1. HoCo2Si2 [I4/mmm]: r²SCAN critical temperature Tc (Coulomb pseudopotential μ* = 0.10, 4f moments excluded) 0.00 K, critical temperature Tc (Coulomb pseudopotential μ* = 0.16, 4f moments excluded) 0.00 K